At the r²SCAN level, Ba2MgIrO6 [Fm-3m] shows a heat capacity Cv at 50 K of 37 J/(mol K), a heat capacity Cv at 100 K of 92 J/(mol K), a heat capacity Cv at 200 K of 165 J/(mol K), a heat capacity Cv at 298 K of 200 J/(mol K), a heat capacity Cv at 600 K of 235 J/(mol K) and a heat capacity Cv at 1000 K of 244 J/(mol K).